| Crystal | Space group | Case | Functional | Result |
|---|---|---|---|---|
| K3Ba2NpO6 | C2/m, No. 12 | 237Np Mössbauer spectroscopy | DFT-r2SCAN | Np isomer shift δ (vs. NpAl2) -35 mm/s |
| Ti5Ir | C2/m, No. 12 | - | HISS | calculated band gap Eg 0.0 eV |